Calculations on HfO6V2 [C2/m, No. 12] with harmonic phonons (r2SCAN+U, with PBEsol+U's Born charges) yield a lattice vibrational entropy at 298 K from r²SCAN+U harmonic phonons of 167.4 J/(mol K), a harmonic isochoric heat capacity at 298 K from r2SCAN with a Hubbard U correction of 163.8 J/(mol K), a minimum phonon frequency over cell-doubling q-points calculated with r2SCAN+U (negative values indicate imaginary modes) of 47 cm-1, a high-to-low edge ratio of the lowest vibrational band gap in r2SCAN with a Hubbard U correction (1 if no gap exists) of 1.08, a highest Γ-point phonon frequency without LO-TO splitting (r2SCAN+U) of 971 cm-1 and a lowest phonon frequency ω_min in r2SCAN+U (negative if imaginary, otherwise set to 0) of 0 cm-1.
With r2SCAN+U, harmonic, we obtain for Li2TiO3 [Cmc21] a lattice vibrational entropy at 298 K from r²SCAN+U harmonic phonons of 93.6 J/(mol K), a minimum phonon frequency over cell-doubling q-points calculated with r2SCAN+U (negative values indicate imaginary modes) of 107 cm-1, a high-to-low edge ratio of the lowest vibrational band gap in r2SCAN with a Hubbard U correction (1 if no gap exists) of 1, a highest Γ-point phonon frequency without LO-TO splitting (r2SCAN+U) of 822 cm-1, a lowest phonon frequency ω_min in r2SCAN+U (negative if imaginary, otherwise set to 0) of 0 cm-1 and a softest zone-centre optic mode frequency (r²SCAN+U, negative when imaginary) of 158 cm-1. As measured, Li2TiO3 (C2/c) has a standard entropy of 21.93 cal/(mol K) (298 K).
Calculations on Cd3MnO4 [Cmmm, No. 65] with r2SCAN+U, harmonic yield a lattice vibrational entropy at 298 K from r²SCAN+U harmonic phonons of 218.4 J/(mol K), a minimum phonon frequency over cell-doubling q-points calculated with r2SCAN+U (negative values indicate imaginary modes) of 71 cm-1, a high-to-low edge ratio of the lowest vibrational band gap in r2SCAN with a Hubbard U correction (1 if no gap exists) of 1, a highest Γ-point phonon frequency without LO-TO splitting (r2SCAN+U) of 486 cm-1, a lowest phonon frequency ω_min in r2SCAN+U (negative if imaginary, otherwise set to 0) of 0 cm-1 and a softest zone-centre optic mode frequency (r²SCAN+U, negative when imaginary) of 97 cm-1.